| compound | symmetry | functional | remark | result |
|---|---|---|---|---|
| Gd8RhTa7O32 | P1 | DFT-r2SCAN | the magnetic order is undecided | magnetic moment 2.00 μB per formula unit |
| CuAl3SiAs4Te | P1 | DFT-r2SCAN | - | magnetic moment 0.00 μB/formula unit |
| Mn2IrPt | I4/mmm | DFT-PBE | - | magnetic moment 0.00 μB per formula unit |
| MgAs2O6 | P42/mnm | DFT-PBE | - | net moment per formula unit 0.00 μB |
| FeAlTeO6 | P-421m | DFT-r2SCAN | - | magnetic moment 0.00 μB/formula unit |
| Co2CuAl | I4/mmm | HISS | doubtful: the cell isn't fully relaxed | magnetic moment 3.88 μB/formula unit |
| Sc6Sn2Ge | P-62m | DFT-r2SCAN | - | net moment per formula unit 5.92 μB |
| TiSi2-type TiGe2 | - | DFT-PBEsol | - | magnetic moment 0.00 μB/formula unit |
| Zr6Fe8Cu15 | Fm-3m | DFT-PBE | another spin order may be lower | net moment per formula unit 17.75 μB |
| U2Ru3Pt3 | Pmmm | DFT-r2SCAN | - | magnetic moment per formula unit 0.14 μB |
| LaPt | Pm-3m | r²SCAN+rVV10 | - | magnetic moment 0.00 μB per formula unit |
| CeIrGe3 | I4mm | DFT-r2SCAN | - | net magnetic moment 0.00 μB/formula unit |
| ThN2 | I4/mmm | DFT-r2SCAN | - | total spin moment 0.00 μB per formula unit |
| In2WN2 | P63/mmc | r²SCAN+rVV10 | - | magnetic moment per formula unit 0.00 μB |
| Ni3ZnGaAl | P3m1 | DFT-r2SCAN | - | total spin moment 0.00 μB per formula unit |
| Fe2CoSi | P4/mmm | revPBE | another spin order may be lower | total magnetic moment 5.05 μB per formula unit |
| Nb2MnFe | P4/mmm | vdW-DF-C09 | another spin order may be lower | magnetic moment 0.71 μB per formula unit |
| AcTe2 | P21/c | r²SCAN+rVV10 | - | magnetic moment per formula unit 0.00 μB |
| NiPd3Al4 | Im-3m | DFT-PBE | - | total magnetic moment 0.00 μB per formula unit |
| SnNbF6 | P-3 | r²SCAN+rVV10 | - | total spin moment per formula unit 0.00 μB |
| Ga3BN4 | Cm | DFT-r2SCAN | - | net moment 0.00 μB/formula unit |
| HfNb2S9 | P21/m | vdW-DF-cx | - | total spin moment 0.00 μB per formula unit |
| CsK2Sb | F-43m | HSE06+D3 | - | total spin moment 0.00 μB/formula unit |
| Lu15W8MoO48 | P1 | HSEsol | the magnetic order is undecided | magnetic moment per formula unit 3.00 μB |